With r2SCAN, we obtain for IrZr₂Hf [I-42m] a principal component of the electric field gradient at the hafnium site of 8.71 ×10²¹ V/m², a magnitude of the Hf quadrupole coupling constant of 710 MHz and a Hf NQR frequency ν_NQR (highest line) of 151 MHz.